## monoclinic Cu1 Li1 S4 Zr2 (C2/m)
r²SCAN results
density: 4.61 g/cm³
energy above competing phases: 107 meV/atom
cohesive energy: 5.05 eV/atom
states at Fermi level: 0.34 per eV per atom

## tetragonal Ta1 W7 (P-4m2)
r²SCAN results
density of states within about 0.2 eV of the Fermi level: 0.395 states/eV per atom
shear modulus (Hill average): 131.3 GPa
Young's modulus (Hill average): 344.0 GPa
elastic constant C11: 600.8 GPa
elastic constant C12: 156.3 GPa
elastic constant C13: 153.1 GPa

## orthorhombic Gd2 O31 U14 (Fmm2)
r2SCAN+U results
remark: the magnetic order is undecided
largest atomic moment: 6.85 μB

## orthorhombic Ag1 Cs1 Te1 (Cmcm)
r²SCAN results
density: 4.74 g/cm³
energy above competing phases: 57 meV/atom
cohesive energy: 2.67 eV/atom

## PbSO4 (Pmn21)
SevenNet-l3i5 (machine-learned potential) results
formation energy: -1.45 eV/atom
measured: PbSO4 (orthorhombic, Pnma): formation enthalpy = -920 kJ/mol

## monoclinic Na2 Se8 Zr5 (C2/m)
r2SCAN, from the optical spectrum results
plasma energy of the free electrons: 3.26 eV

## orthorhombic H1 N1 Zr1 (Cmce)
r²SCAN results
volume: 13.2 Å³/atom

## tetragonal Al2 Ir1 Rh1 (P4/mmm)
GGA-PBEsol results
density of states within about 0.2 eV of the Fermi level: 0.259 states/eV per atom
mean Fermi velocity: 4.601 10⁵ m/s
shear modulus (Hill average): 105.6 GPa
Young's modulus (Hill average): 274.7 GPa
elastic constant C11: 337.1 GPa
elastic constant C12: 172.4 GPa

## tetragonal Al4 Li1 Ti3 (P4/mmm)
GGA-PBEsol results
density: 3.45 g/cm³
states at Fermi level: 0.71 per eV per atom

## tetragonal Co1 Ga5 Y1 (P4/mmm), double counting: fixed, kelvin: 600
PBEsol+DMFT at 600 K with a fixed double counting results
magnetic ions' share of the states at the poorer edge of the gap by DMFT, taken as 0 if there is no gap or a wide band sets it: 0.0 %

## ScTa2AlC2 (P63/mmc)
GGA-PBEsol results
volume: 13.6 Å³/atom

## B4 ZnO, under uniaxial strain of -1% in the [0001] direction
LDA+U results
remark: doubtful
uniaxial stress, positive in tension: -1.296 GPa